First-principles data

[PBEsol] vacancy-ordered double perovskite PdCs2I6: wavenumber of the lowest-lying optical phonon at the Brillouin zone centre (negative if imaginary) = 30.59 cm^-1, αV/3 (300 K) = 40.98 ppm/°C, Grüneisen γ(300 K) = 1.416, constant-pressure heat capacity (Cp) at 300 K = 232.65 J/(mol K), standard entropy at 298.15 K = 498.87 J/(mol K)
[r²SCAN] YMnFeP2 (space group I-4m2): energy above hull (E_hull) = 176 meV/atom, atomisation energy per atom = 4.65 eV atom⁻¹, Fermi-level density of states = 0.31 per eV per atom, Sommerfeld parameter γ from the bare DOS at EF = 3.70 mJ/(mol K²), D_calc = 5.85 g/cc